1. tetragonal Na5Tb4Si4O16F in No. 82: r2SCAN meta-GGA mean phonon frequency ⟨ω⟩ for Na atoms 169 1/cm, mean phonon frequency ⟨ω⟩ for Tb atoms 146 1/cm, mean phonon frequency ⟨ω⟩ for Si atoms 601 1/cm, mean phonon frequency ⟨ω⟩ for O atoms 469 1/cm, mean phonon frequency ⟨ω⟩ for F atoms 263 1/cm
2. tetragonal Pd4PtInGe in No. 123: r2SCAN meta-GGA shortest Pd–Ge distance 2.50 angstrom, shortest Pt–In distance 2.84 angstrom
3. monoclinic AgAuO2 in No. 14: r2SCAN with spin–orbit coupling SOC-induced valence-band spin splitting 0.00 meV, valence-band linear Rashba/Dresselhaus spin-splitting coefficient 0.00 eV Å, conduction-band spin splitting Δ_c 0.00 meV, linear spin-splitting coefficient of the conduction band 0.00 eV Å
4. rhombohedral Ba3La3YTe8 in No. 166: r2SCAN+rVV10 unscreened Drude plasma energy 2.57 eV, lowest-energy plasmon 1.05 eV, transparency bandwidth above the plasmon resonance 0.32 eV, solar absorptivity of the opaque material 76 %, VLT (10 nm film) 86 %, spectral extent of optical hyperbolicity 0.00 eV